Calculated properties

r2SCAN gives Co4PdPt4 (space group I4/mmm) an E above hull of 56 meV/atom, an E$_{coh}$ of 5.16 eV/atom, a total density of states (TDOS) at E$_F$ of 0.72 per eV per atom, a band value of the electronic specific heat coefficient of 15.21 mJ/(mol K²), a density ρ of 15.36 g/cc and a heat of formation with spin-orbit effects included of -0.067 eV/atom.

PBEsol+DMFT predicts that Fe$_2$TiScC (space group P4/mmm) has an electronic heat capacity coefficient of 22.045 mJ/(mol K²).

r2SCAN gives Zr2RuAl3 (space group R-3m) an E above hull of 24 meV/atom, an E$_{coh}$ of 5.41 eV/atom, a total density of states (TDOS) at E$_F$ of 0.84 per eV per atom, a band value of the electronic specific heat coefficient of 11.94 mJ/(mol K²) and a density ρ of 5.91 g/cc.

r2SCAN predicts that NiTi$_2$As$_2$ (space group P6$_3$/mmc) has an E above hull of 67 meV/atom, an E$_{coh}$ of 4.80 eV/atom, a total density of states (TDOS) at E$_F$ of 0.27 per eV per atom, a band value of the electronic specific heat coefficient of 3.15 mJ/(mol K²) and a density ρ of 6.60 g/cc.

r2SCAN gives Pt$_2$IrLa$_6$N (space group P2$_1$/c) an E above hull of 45 meV/atom, an E$_{coh}$ of 5.69 eV/atom, a total density of states (TDOS) at E$_F$ of 0.83 per eV per atom, a band value of the electronic specific heat coefficient of 19.5 mJ/(mol K²), a density ρ of 8.74 g/cc and a heat of formation with spin-orbit effects included of -0.982 eV/atom.

r2SCAN gives AgCuY$_2$ (space group P4/mmm) an E above hull of 12 meV/atom, an E$_{coh}$ of 4.02 eV/atom, a total density of states (TDOS) at E$_F$ of 0.55 per eV per atom, a band value of the electronic specific heat coefficient of 5.20 mJ/(mol K²) and a density ρ of 6.51 g/cc.

r2SCAN predicts that Li4PbO4 (space group Cmcm) has a lattice vibrational entropy at 50 K of 10.8 J/(mol K), a lattice vibrational entropy at 100 K of 34.2 J/(mol K), a lattice vibrational entropy at 200 K of 93.6 J/(mol K), a lattice vibrational entropy at 298 K of 152.1 J/(mol K), a lattice vibrational entropy at 600 K of 284.4 J/(mol K) and a lattice vibrational entropy at 1000 K of 393.3 J/(mol K).

r2SCAN predicts that AlCo$_4$Hf (space group F$\bar{4}$3m) has an E above hull of 89 meV/atom, an E$_{coh}$ of 5.09 eV/atom, a total density of states (TDOS) at E$_F$ of 1.07 per eV per atom, a band value of the electronic specific heat coefficient of 15.18 mJ/(mol K²), a density ρ of 9.52 g/cc and a heat of formation with spin-orbit effects included of -0.282 eV/atom.

r2SCAN predicts that Al$_2$RhNiCo$_2$Mn$_2$ (space group P$\bar{4}$m2) has an E above hull of 53 meV/atom, an E$_{coh}$ of 4.68 eV/atom, a total density of states (TDOS) at E$_F$ of 0.30 per eV per atom, a band value of the electronic specific heat coefficient of 5.60 mJ/(mol K²) and a density ρ of 7.56 g/cc.

r2SCAN+rVV10 gives ZrNiBi (space group Pmma) an E above hull of 54 meV/atom, an E$_{coh}$ of 4.89 eV/atom, a total density of states (TDOS) at E$_F$ of 0.53 per eV per atom, a band value of the electronic specific heat coefficient of 3.75 mJ/(mol K²), a density ρ of 8.99 g/cc and a heat of formation with spin-orbit effects included of -0.403 eV/atom.

r2SCAN gives Fe$_5$Nb$_3$B$_2$ (space group P4/mbm) an E above hull of 172 meV/atom, an E$_{coh}$ of 5.68 eV/atom, a total density of states (TDOS) at E$_F$ of 0.33 per eV per atom, a band value of the electronic specific heat coefficient of 7.7 mJ/(mol K²) and a density ρ of 8.37 g/cc.

r2SCAN+rVV10 gives GaPd$_2$Ba$_6$ (space group Fmmm) an E above hull of 51 meV/atom, an E$_{coh}$ of 3.15 eV/atom, a total density of states (TDOS) at E$_F$ of 0.63 per eV per atom, a band value of the electronic specific heat coefficient of 13.41 mJ/(mol K²) and a density ρ of 5.08 g/cc.

r2SCAN gives Zn$_3$Ag$_{13}$ (space group Amm2) an E above hull of 14 meV/atom, an E$_{coh}$ of 2.61 eV/atom, a total density of states (TDOS) at E$_F$ of 0.26 per eV per atom, a band value of the electronic specific heat coefficient of 9.8 mJ/(mol K²) and a density ρ of 9.94 g/cc.

PBEsol+DMFT at 600 K with a fixed double counting predicts that Cu$_3$NiCo (space group R$\bar{3}$m) (double counting: fixed, bands: pbesol, kelvin: 600) has a magnetic-ion contribution to the states at the poorer edge of the DMFT gap (0 if there is no gap or a wide band sets it) of 0.00 % and an electronic heat capacity coefficient by DMFT of 35 mJ/(mol K²).

r2SCAN predicts that Pt$_2$Ca$_3$Ge$_3$ (space group Cmcm) has an E above hull of 12 meV/atom, an E$_{coh}$ of 4.57 eV/atom, a total density of states (TDOS) at E$_F$ of 0.46 per eV per atom, a band value of the electronic specific heat coefficient of 8.64 mJ/(mol K²), a density ρ of 7.18 g/cc and a heat of formation with spin-orbit effects included of -0.907 eV/atom.

r2SCAN predicts that InPtS (space group Pmn2$_1$) has an E above hull of 70 meV/atom, an E$_{coh}$ of 4.26 eV/atom, a total density of states (TDOS) at E$_F$ of 0.26 per eV per atom, a band value of the electronic specific heat coefficient of 1.83 mJ/(mol K²), a density ρ of 9.44 g/cc and a heat of formation with spin-orbit effects included of -0.566 eV/atom.